Crystal & Symmetry & System & Functional & Remark & Result \\
\hline
NaLaHf2S6 & C2/m, #12 & - & r2SCAN & - & mean atomic volume 26.2 Å^3/atom \\
MnIr3 & Pm-3m, #221 & - & r2SCAN & - & phonon cutoff frequency 249 cm⁻¹; DOS-weighted average phonon frequency ωav 151 cm⁻¹; ΘD from the first moment of the phonon DOS 290 K; largest phonon band gap 0 cm⁻¹; zero-point vibrational energy 28.1 meV/atom; constant-volume specific heat (Cv, 298 K) 0.150 J/g·K \\
KPuO2 & P63/mmc & - & r2SCAN & - & me* 8.00 m_0 \\
CoNi3Si8 & Pm-3m, #221 & dilute Ta solute & r2SCAN & it replaces Si; with a chemical potential of -0.21 eV for the replaced atom & solution energy relative to the elemental solute 0.79 eV \\
interface of MgS0.9375Se0.0625 with Si0.09375Ge0.90625, (110) orientation, at the in-plane lattice constant of GaAs & - & - & HSE06 with spin–orbit coupling & this method failed a lab check: barrier for electrons & conduction band lineup (Si0.09375Ge0.90625 measured from MgS0.9375Se0.0625) -0.440 eV \\
Zr4ZnGa & I422, #97 & - & r2SCAN & - & free-carrier plasma frequency 2.97 eV; rms electron group velocity at EF 3.17 ×10⁵ m/s; figure of merit ρ0λ 19.5 ×10⁻¹⁶ Ω m²; minimum plasma frequency 2.29 eV; ħω_p (max) 4.00 eV; resistivity–mean free path product along the best axis 11.3 ×10⁻¹⁶ Ω m² \\
non-crystalline Fe68Ga12Zr6B14 & - & - & r2SCAN & a learned potential made the glass & harmonic cV at 100 K 0.233 J/g·K; harmonic cV at 150 K 0.318 J/g·K; harmonic cV at 200 K 0.366 J/g·K; harmonic cV at 250 K 0.395 J/g·K; harmonic cV at 300 K 0.414 J/g·K; harmonic cV at 400 K 0.435 J/g·K \\
Nb3WIr4 & Pmmm, #47 & - & r2SCAN & - & free-carrier plasma frequency 6.53 eV; rms electron group velocity at EF 6.10 ×10⁵ m/s; figure of merit ρ0λ 7.61 ×10⁻¹⁶ Ω m²; minimum plasma frequency 5.91 eV; ħω_p (max) 7.04 eV; resistivity–mean free path product along the best axis 7.03 ×10⁻¹⁶ Ω m² \\